Computed values

InAu₄ [Imma, #74] was studied in LDA, where its density of electronic states g(E) within roughly 0.2 eV on either side of the Fermi level equals 0.312 states/eV per atom.